formula  symmetry  case  functional  remark  result  lab value
tetragonal In2TeSe4  I4/m  selenium vacancy (VSe), under the most favorable growth conditions for the defect  r2SCAN+rVV10 with HSE06 band edges  further charges may be stable  energy of defect formation with the Fermi level at the gap centre 1.69 eV  -
monoclinic AlCsSe3  Cc  -  r2SCAN  -  average volume per atom 33.9 Å³ per atom  -
rhombohedral Rh3MgGe7  R-3c  -  r2SCAN  -  interband ε2 at 0.5 eV 41; interband ε2 at 0.75 eV 29; interband ε2 at 1 eV 35; interband ε2 at 1.25 eV 31; interband ε2 at 1.5 eV 30; interband ε2 at 2 eV 25  -
tetragonal Mo2B  I4/mcm  -  r2SCAN  -  ρ 9.242 g cm⁻³; mean nearest-neighbour distance 2.375 Å; unit-cell parameter a 5.540 Å; c 4.747 Å; average nearest-neighbor distance around Mo (CN = 15) 2.752 Å  density 9.31 g/cm³ (CuAl2 type, X-ray density), a = 5.54, c = 4.74 Å (CuAl2 type (C16))
rhombohedral Zn9Zr2Sc  R-3m  -  r2SCAN  -  PDOS(EF) of scandium 3d orbitals per eV per atom of Sc 0.95; PDOS(EF) of zirconium 4d orbitals per eV per atom of Zr 1.14; PDOS(EF) of zinc 3d orbitals per eV per atom of Zn 0.012  -
rhombohedral Zn2Cd3Hg3S8  R3m  -  r2SCAN+rVV10  -  bulk modulus 67 GPa  -
tetragonal InLaCa2O  P4/mmm  -  r2SCAN  -  unit-cell parameter a 4.888 Å; c 5.078 Å; ρ 4.788 g cm⁻³; mean nearest-neighbour distance 2.666 Å; average nearest-neighbor distance around In (CN = 12) 3.502 Å  -
Pm-3n Cr3Si(110) on Pnma MoO3(100)  -  -  r2SCAN+rVV10  -  shortest nearest-neighbor distance across the interface 1.79 Å; interface dipole -2.32 eV  -
monoclinic MoMnLaCaO6  Pc  -  r2SCAN+U  -  Ca root mean square displacement (1D RMSD) at 298 K 0.091 Å; La root mean square displacement (1D RMSD) at 298 K 0.081 Å; Mn root mean square displacement (1D RMSD) at 298 K 0.075 Å; Mo root mean square displacement (1D RMSD) at 298 K 0.063 Å; O root mean square displacement (1D RMSD) at 298 K 0.091 Å  -
tetragonal Pb4CdSe5  I4/mmm  -  rSCAN  -  effective mass of electrons 0.21 mₑ  -
orthorhombic SnHf2  Cmmm  -  PET-OMat-S (machine-learned potential)  -  average volume per atom 21.8 Å³ per atom  -
tetragonal AlNi4Pt2Ge5  I4/mmm  -  r2SCAN  without LO-TO splitting  top zone-centre optical mode 295 1/cm  -
Sr2AlRhO6  Fm-3m  -  r2SCAN  -  minimum plasma energy ħω_p over all directions 2.10 eV; maximum directional plasma frequency ωp,max 2.10 eV; plasma frequency along the a axis 2.10 eV; Drude plasma frequency for E ∥ b 2.10 eV; plasma frequency for light polarized along c 2.10 eV; r.m.s. velocity on the Fermi surface 2.64 10⁵ m/s  -
rhombohedral LaNa2CsBr6  R3  -  PET-OMat-S (machine-learned potential)  -  G_VRH 4.70 GPa; Young's modulus E in the Hill approximation 12.40 GPa; second-order elastic constant C11 17.60 GPa; second-order elastic constant C12 9.22 GPa; second-order elastic constant C13 7.56 GPa; second-order elastic constant C33 18.02 GPa  -
Ba3SrBiO6  R-3  (11-20) surface, ending in Ba2O over O, from the bulk band edges  r2SCAN  -  conduction band minimum below the vacuum level 1.55 eV  -
stannite Cu2ZnSiS4  I-42m  -  r2SCAN  -  lattice thermal conductivity along the a axis at 300 K from the Boltzmann transport equation with r2SCAN 7.82 W/m-K; r2SCAN lattice thermal conductivity κL in the b direction at 300 K from the phonon Boltzmann equation 7.82 W/m-K; lattice thermal conductivity along the c axis at 300 K (BTE, r2SCAN) 7.61 W/m-K; phonon mean-free-path at a normalised accumulated thermal conductivity of 0.5 at 300 K (Peierls–Boltzmann equation, r²SCAN) 194.6 nm; directionally averaged lattice thermal conductivity κl at 300 K for a monoisotopic composition (Peierls–Boltzmann equation, r2SCAN) 7.83 W/m-K; r2SCAN four-phonon scattering fraction for heat-carrying modes at 300 K 13.4 %  -
Cu2ZnSiS4(010) (Pmn21)/MoO3(100) (Pnma) interface  -  -  r2SCAN+rVV10 with HSE06 band edges  -  VBO (Cu2ZnSiS4 − MoO3) 2.36 eV; CBO (Cu2ZnSiS4 − MoO3) 1.86 eV  -
tetragonal Al2Cu4TiSc  P4/mmm  -  r2SCAN  -  reflectivity (450 nm) 38 %; reflectivity (550 nm) 39 %; reflectivity (633 nm) 47 %; reflectivity (650 nm) 49 %  -
tetragonal Ga2S2Te  I41md  -0.75% (110) biaxial strain  r2SCAN  -  (110) out-of-plane strain 0.500 %  -
orthorhombic Rh6La2GeB  Pmmn  -  r2SCAN  -  density of states at the Fermi level 0.54 per eV per atom  -
tetragonal CdMgGe2P4  I-4  -  PBEsol, with the gap widened to HSE06's  -  high-frequency dielectric constant with the band gap corrected to the HSE06 value 9.2; total (electronic + ionic) dielectric constant with the gap shifted to that of HSE06 11.5  -
B5AlN4As2  P3m1  -  PBEsol  -  minimum optical phonon frequency ω_min at the Γ point (imaginary modes negative) 63.06 1/cm  -
tetragonal carbon diselenide  P42/mnm  -  GLLB-SC  doubtful  hole effective mass (harmonic mean over directions) 1.048 mₑ  -
cubic Fr2NaCmBr6  Fm-3m  -  HSE06  -  calculated band gap 5.34 eV  -